Simulation summary

compound; symmetry; case; method; remark; result
potassium chromium fluoride KCr2F7; Cmmm; -; PBEsol+DMFT; not the ground state; "largest long-lived d-shell local moment in the paramagnetic state 2.933 μ_B; maximum equal-time d-shell moment 3.012 μ_B"
ruthenium nickel silicide Ru5Ni2Si4; P3m1; -; PBEsol+DMFT; -; "largest long-lived d-shell local moment in the paramagnetic state 0.367 μ_B; maximum equal-time d-shell moment 1.604 μ_B; quasiparticle mass enhancement factor m*/mb 1.323"
scandium niobium oxide Sc3NbO; Pm-3m; neutral vacant oxygen site, calculated in a cell of 40 atoms; PBEsol+DMFT; -; "largest long-lived d-shell local moment in the paramagnetic state 0.342 μ_B; maximum equal-time d-shell moment 1.863 μ_B"
TiV4W intermetallic; F-43m; -; PBEsol+DMFT; -; "largest long-lived d-shell local moment in the paramagnetic state 0.207 μ_B; maximum equal-time d-shell moment 1.873 μ_B; quasiparticle mass enhancement factor m*/mb 1.183"
Ti2PdAl8 intermetallic; P4/mmm; -; PBEsol+DMFT; -; "largest long-lived d-shell local moment in the paramagnetic state 0.162 μ_B; maximum equal-time d-shell moment 1.653 μ_B; quasiparticle mass enhancement factor m*/mb 1.110"
V2FePd5 intermetallic; P-4m2; fixed V2FeCu5 cell; PBEsol+DMFT; -; "largest long-lived d-shell local moment in the paramagnetic state 0.563 μ_B; maximum equal-time d-shell moment 1.934 μ_B; quasiparticle mass enhancement factor m*/mb 1.379"
cobalt platinum germanide Co6PtGe4; P3m1; biaxially strained by +3% in the (0001) plane; PBEsol+DMFT; -; "largest long-lived d-shell local moment in the paramagnetic state 1.102 μ_B; maximum equal-time d-shell moment 1.680 μ_B; quasiparticle mass enhancement factor m*/mb 2.031"
strontium copper sulfide Sr2CuS3; Immm; -; PBEsol+DMFT; -; "largest long-lived d-shell local moment in the paramagnetic state 0.014 μ_B; maximum equal-time d-shell moment 0.377 μ_B; quasiparticle mass enhancement factor m*/mb 1.002"
CrFe2Ni9 intermetallic; P4/mmm; -; PBEsol+DMFT; -; "largest long-lived d-shell local moment in the paramagnetic state 2.787 μ_B; maximum equal-time d-shell moment 3.270 μ_B"
titanium vanadium aluminum nitride Ti2VAlN2; Imm2; -; PBEsol+DMFT; -; "largest long-lived d-shell local moment in the paramagnetic state 0.351 μ_B; maximum equal-time d-shell moment 1.932 μ_B; quasiparticle mass enhancement factor m*/mb 1.298"
SrCu4Sn intermetallic; F-43m; substitutional manganese on the copper site, 1 in every 16 substituted; PBEsol+DMFT; -; "largest long-lived d-shell local moment in the paramagnetic state 3.606 μ_B; maximum equal-time d-shell moment 3.702 μ_B"
barium lanthanum ruthenium oxide Ba2LaRuO6; R-3; under uniaxial strain of +0.8% in the [1-100] direction; PBEsol+DMFT; -; "largest long-lived d-shell local moment in the paramagnetic state 2.386 μ_B; maximum equal-time d-shell moment 2.699 μ_B"
lead hafnium niobium oxide Pb2HfNbO6; I4/mmm; -; PBEsol+DMFT; -; "largest long-lived d-shell local moment in the paramagnetic state 0.366 μ_B; maximum equal-time d-shell moment 1.458 μ_B; quasiparticle mass enhancement factor m*/mb 1.297"
CrPt2Cd; P4/mmm; -; PBEsol+DMFT; -; "largest long-lived d-shell local moment in the paramagnetic state 3.457 μ_B; maximum equal-time d-shell moment 3.710 μ_B"
Mn2CoAl3 intermetallic; P4/mmm; neutral antisite manganese on the aluminum sublattice (12-fold site), calculated in a cell of 24 atoms; PBEsol+DMFT; -; "largest long-lived d-shell local moment in the paramagnetic state 3.180 μ_B; maximum equal-time d-shell moment 3.440 μ_B"
cubic tetranickel nitride; -; biaxially strained by -0.8% in the (001) plane; PBEsol+DMFT; -; "largest long-lived d-shell local moment in the paramagnetic state 0.787 μ_B; maximum equal-time d-shell moment 1.068 μ_B"
SrSn2NiF8; P2/m; on the lattice of SrCo2NiF8; PBEsol+DMFT; -; "largest long-lived d-shell local moment in the paramagnetic state 1.914 μ_B; maximum equal-time d-shell moment 1.937 μ_B"
NbCo intermetallic; P4/mmm; -; PBEsol+DMFT; -; "largest long-lived d-shell local moment in the paramagnetic state 0.270 μ_B; maximum equal-time d-shell moment 1.742 μ_B; quasiparticle mass enhancement factor m*/mb 1.367"
vanadium lead bromide VPb2Br6; C2/m; fixed VPb2I6 cell; PBEsol+DMFT; -; "largest long-lived d-shell local moment in the paramagnetic state 2.993 μ_B; maximum equal-time d-shell moment 3.061 μ_B"
Fe3Sn; P63/mmc; -0.5% uniaxial strain along [1-100]; PBEsol+DMFT; -; "largest long-lived d-shell local moment in the paramagnetic state 1.675 μ_B; maximum equal-time d-shell moment 2.260 μ_B; quasiparticle mass enhancement factor m*/mb 4.319"
RhPSe; P213; -; PBEsol+DMFT; -; "largest long-lived d-shell local moment in the paramagnetic state 0.060 μ_B; maximum equal-time d-shell moment 1.178 μ_B"
ZrFeCo4 intermetallic; F-43m; biaxially strained by -2.4% in the (001) plane; PBEsol+DMFT; -; "largest long-lived d-shell local moment in the paramagnetic state 2.517 μ_B; maximum equal-time d-shell moment 2.735 μ_B"
Ti2FeIr2CuGa2; P-4m2; biaxially strained by -0.5% in the (001) plane; PBEsol+DMFT; -; "largest long-lived d-shell local moment in the paramagnetic state 0.973 μ_B; maximum equal-time d-shell moment 1.901 μ_B; quasiparticle mass enhancement factor m*/mb 1.974"
copper chromium vanadium sulfide Cu2Cr3VS8; R-3m; -; PBEsol+DMFT; -; "largest long-lived d-shell local moment in the paramagnetic state 3.035 μ_B; maximum equal-time d-shell moment 3.282 μ_B"